Calculated properties

| crystal | symmetry | functional | result |
|---|---|---|---|
| L12 Pd3Sn | - | DFT (PBEsol) | volume of the unit cell 62.75 Å³; number of atoms in the cell 4 |
| Zr3Pt2Si4 | C2/m | r2SCAN-L | volume of the unit cell 302.8 Å³; number of atoms in the cell 18; volume per atom 16.82 Å³ |
| palladium nickel silicide (PdNiSi2) | #31 | DFT-LDA | volume of the unit cell (Z = 2) 104.0 Å³ |
| D023 ZrAl3 | - | r2SCAN meta-GGA | volume of the unit cell 275.7 Å³; number of atoms in the cell 16; volume per atom 17.23 Å³ |
| mercury zinc telluride (HgZn2Te3) | #44 | HSE06 hybrid DFT | volume of the unit cell (12 atoms) 371.4 Å³ |
| titanium oxide (Ti4O7) | #2 | rVV10 | volume of the unit cell 238.5 Å³; number of formula units Z 2 |
| CoRhAl2 | P4/mmm | DFT (PBE) | volume of the unit cell (4 atoms) 50.42 Å³ |
| indium gallium arsenide (In2GaAs3) | #119 | DFT-LDA | volume of the unit cell 306.7 Å³; number of atoms in the cell 12 |